DFT results

Task: estimate the PBE result for SnBiSbS4 (I-4m2).
Answer: cell volume V 361.4 Å³ and number of atoms in the cell 14

Q: What does optB86b-vdW give for anatase TiO2 (I41/amd)?
A: The volume of the unit cell (12 atoms) is 137.4 Å³.

Q: What does PBEsol give for KGeO2H (Cmcm)?
A: The volume of the unit cell (20 atoms) is 456.7 Å³ and the volume per atom is 22.83 Å³.

Q: What does PBEsol give for Fe3AlGe (R-3m)?
A: The cell volume V (hexagonal axes) is 384.0 Å³ and the number of atoms in the cell is 30.

Q: What does PET-OMat-S (machine-learned potential) give for MoNiSi (F-43m)?
A: The volume of the unit cell is 174.3 Å³ and the number of atoms in the cell is 12.

Q: What does r2SCAN give for NbCoP (Pnma)?
A: The unit cell volume (12 atoms) is 151.9 Å³ and the volume per atom is 12.66 Å³.

Task: estimate the r2SCAN result for RuRh6Pd (P4/mmm).
Answer: cell volume V (8 atoms) 110.6 Å³

Task: estimate the PET-MAD-S 1.6 (machine-learned potential) result for ordered Ta0.5Nb2.5W2Mo2 (Amm2).
Answer: volume of the conventional unit cell 469.2 Å³ and number of atoms in the cell 28

Q: What does PBEsol give for BaSn3O4 (P-62c)?
A: The cell volume V is 301.0 Å³ and the number of formula units Z is 2.

Task: estimate the r2SCAN result for η-phase (Nb3Ni2Si).
Answer: cell volume V 1387 Å³, number of atoms in the cell 96 and volume per atom 14.45 Å³

Task: estimate the r2SCAN result for Co2PtGe (I-4m2).
Answer: unit cell volume (Z = 2) 101.0 Å³

Q: What does vdW-DF2 give for Mo3Al (Pm-3m)?
A: The unit-cell volume is 66.44 Å³ and the number of atoms in the cell is 4.

Task: estimate the r2SCAN result for lead metaniobate (PbNb2O6) (P-31m).
Answer: unit cell volume (Z = 1) 130.5 Å³

Task: estimate the HSE06 result for Sn3SeTe2 (P3m1).
Answer: unit cell volume 185.1 Å³ and number of atoms in the cell 6

Q: What does PBEsol give for YScC3N6 (Cm)?
A: The unit cell volume (Z = 2) is 255.4 Å³.

Q: What does vdW-DF3-opt2 give for ZrGeTe4 (Cmc21)?
A: The unit-cell volume (24 atoms) is 704.2 Å³.

Q: What does r2SCAN give for erbium monosilicide (ErSi) (Cmcm)?
A: The volume of the unit cell (8 atoms) is 166.6 Å³.

Q: What does PBE give for Cu4InGa3O8 (P-3m1)?
A: The unit cell volume is 194.1 Å³ and the number of formula units Z is 1.

Task: estimate the PBE+D4 result for Mg4Ag3Au (Im-3m).
Answer: cell volume (Z = 2) 288.0 Å³

Q: What does r2SCAN+rVV10 give for MnVO3(SO4) (P21)?
A: The cell volume (20 atoms) is 273.4 Å³.

Task: estimate the PET-OMat-S (machine-learned potential) result for Fe5Si (Cmmm).
Answer: conventional cell volume 133.6 Å³, number of atoms in the cell 12 and volume per atom 11.13 Å³

Task: estimate the PBEsol result for In2Al2PBi3 (Pmm2).
Answer: volume of the unit cell 250.6 Å³, number of formula units Z 1 and volume per atom 31.32 Å³

Task: estimate the PBEsol result for Ba4Sn2As5 (P2/m).
Answer: cell volume V (11 atoms) 329.5 Å³

Task: estimate the N12 result for rock-salt GaN (Fm-3m).
Answer: cell volume V (8 atoms) 73.77 Å³ and volume per atom 9.221 Å³